Au2 K1 Sn2 in P4/nmm, no. 129
functional: r2SCAN
net magnetic moment: 0.00 μB per formula unit

Cu2 Mn1 S4 Zr1 in Fmm2, no. 42
functional: HSE06
net magnetic moment: 0.00 μB per formula unit

As1 Mn1 Mo1 P1 in P3m1, no. 156
functional: PBEsol
remark: not the ground state
net magnetic moment: 1.74 μB per formula unit

Nb1 O4 Ti1 in P-4m2, no. 115
functional: SCAN
remark: another spin order may be lower
net magnetic moment: 1.00 μB per formula unit